{"compound": "terbium aluminum borate (TbAl3(BO3)4)", "space_group": "#155", "method": "r²SCAN", "mean phonon frequency (Tb) [cm-1]": 127, "mean phonon frequency (Al) [cm-1]": 420, "mean phonon frequency (B) [cm-1]": 918, "mean phonon frequency (O) [cm-1]": 553}
{"compound": "B2 NdTl", "method": "r²SCAN", "mean phonon frequency (Nd) [cm-1]": 86, "mean phonon frequency (Tl) [cm-1]": 60}